First-principles data

## Rb2Tm2ZrS6 (C2/m, monoclinic)
r2SCAN+rVV10 results
unit cell volume: 600.2 Å³
number of formula units Z: 2

## Tl2Zn3S4 (Ibam, orthorhombic)
DFT (r2SCAN) results
unit cell volume: 827.3 Å³
number of formula units Z: 4

## WNiCuAl (P4mm, tetragonal)
DFT (PBE) results
unit cell volume (Z = 1): 52.45 Å³
volume per atom: 13.11 Å³

## Pd2Cl5F3 (Cm, monoclinic)
PET-MAD-S 1.6 (machine-learned potential) results
unit cell volume (Z = 2): 385.3 Å³

## h-MgO (P63/mmc, hexagonal)
DFT-LDA results
unit cell volume (4 atoms): 42.82 Å³

## TiCrC2 (Fd-3m)
SevenNet-0 (machine-learned potential) results
unit cell volume: 589.8 Å³
number of formula units Z: 16

## K2Cu3O4 (C2/m, monoclinic)
r2SCANh results
unit cell volume: 225.5 Å³
number of formula units Z: 2

## AgCd2AlSe4 (I-42m, tetragonal)
optB88-vdW results
unit cell volume (Z = 2): 443.7 Å³

## Cs2TlCrF6 (Fm-3m)
MS-B86bl results
unit cell volume (Z = 4): 834.2 Å³

## orthorhombic LaScO3 (Pnma, orthorhombic)
optB86b-vdW results
unit cell volume: 265.2 Å³
number of formula units Z: 4
volume per atom: 13.26 Å³

## ordered GaP0.2As0.6Sb0.2 (Imm2, orthorhombic)
GFN1-xTB (tight binding) results
unit cell volume: 492.9 Å³
number of atoms in the cell: 20
volume per atom: 24.64 Å³

## CsGeFBr2 (P21/m)
DFT-LDA results
unit cell volume (Z = 2): 269.0 Å³
volume per atom: 26.90 Å³